DFT results

Na2PbS2 (P-3m1)
functional: r2SCAN, with polar phonons by Feynman's polaron
mp* (large electron polaron): 0.538 m_0
hole large-polaron effective mass: 2.441 m_0